We ran DFT-r2SCAN on O in place of As at the interface of Au(001) on GaAs(001) (1.56×10¹⁴ per cm²) (remark: an idealized interface; this method failed its lab check on Si and Ge) and found that its segregation energy from bulk GaAs is -1.10 eV and its n-SBH shift relative to the undoped interface is -0.25 eV.